DFT (r2SCAN) run on Y2FeC4 (Ibam) (remark: may be too low, without LO-TO splitting) finished: maximum phonon frequency = 1329 cm-1
DFT (r2SCAN) run on CaCu3Ti4O12 (calcium copper titanate) (Im-3) finished: maximum phonon frequency = 763 cm-1, average phonon frequency = 356 cm-1, Debye temperature from the mean phonon frequency = 682 K, widest gap in the phonon density of states = 109 cm-1, zero-point energy = 66.2 meV atom⁻¹, c_V(298 K) = 0.626 J g⁻¹ K⁻¹